First-principles data

Y3BiThSe5 in Cmmm, No. 65 was studied in r²SCAN+rVV10, where its mass of selenium liberated in step 1 relative to initial sample mass equals 3.6 %.